## Tb5Ir4Ge10 [P4/mbm]
DFT (r2SCAN) results
formation energy: -0.85 eV per atom

## LaMgNiN3 [I4mm]
DFT (r2SCAN) results
formation energy: -0.64 eV per atom

## K2Al2O(OH)6 [Aea2]
DFT (r2SCAN) results
formation energy: -1.91 eV per atom

## Co2C [Pnnm]
DFT (r2SCAN) results
formation energy: 0.25 eV per atom
expt.: formation enthalpy 16.7 kJ/mol, or 0.0577 eV/atom (298 K)

## AgPSe [Pnma]
r2SCAN+rVV10 results
formation energy: -0.06 eV per atom

## PuZnGa [Imma]
DFT (LDA) results
remark: doubtful: it includes the strain energy of another functional's geometry
formation energy: -0.36 eV per atom

## CrMnNi6 [P4/mmm]
DFT (r2SCAN) results
formation energy: -0.08 eV per atom

## TaP [I41md]
mBEEF results
formation energy: -0.88 eV per atom

## Ni2PdSi2 [P4/mbm]
hybrid DFT (HSE06) results
formation energy: -0.63 eV per atom

## Zn3Al2O6 [R3m]
hybrid DFT (HSE06) results
remark: doubtful: it includes the strain energy of another functional's geometry
formation energy: -2.22 eV per atom

## Ba2YCu2CoO7 [Ima2]
DFT (r2SCAN) results
formation energy: -2.17 eV per atom

## TlGeSe3 [Pbca]
DFT (r2SCAN) results
formation energy: -0.35 eV per atom